First-principles data

| Crystal | Space group | Case | measured | Method | Result |
|---|---|---|---|---|---|
| MgO | R3m | - | MgO (Fm-3m): band gap 7.83 eV | v2-sregTM | calculated lowest direct bandgap 3.705 eV |
| FrBiBr6 | R-3, rhombohedral | under biaxial strain of +0.75% in the (11-20) plane | - | PBE0-1/3+SOC | calculated lowest direct bandgap 2.550 eV |
| RbNbI5Cl | P1, triclinic | - | - | evGW0@r²SCAN | calculated lowest direct bandgap 1.937 eV |
| ScAlN2 | Cmmm, orthorhombic | - | - | LDA | calculated lowest direct bandgap 0.817 eV |
| Nb2MoO8 | Cmm2, orthorhombic | -3.6% uniaxial deformation along [010] | - | Hartree-Fock | calculated lowest direct bandgap 11.17 eV |
| Cu2SO3 | P21/c, monoclinic | +1.6% (010) biaxial strain, out-of-plane dimension fixed | - | GGA-PBEsol | calculated lowest direct bandgap 1.705 eV |
| Al2Ti2O7 | C2/c, monoclinic | +2.25% strain along the [001] axis, no transverse cell relaxation | - | HSE | calculated lowest direct bandgap 5.370 eV |
| Ga5Al2SbAs6 | R3m, rhombohedral | +3% uniaxial deformation along [11-20] | - | HSE | calculated lowest direct bandgap 0.385 eV; strain energy E_s 7.676 meV atom⁻¹; uniaxial normal stress (compression negative) 3.361 GPa |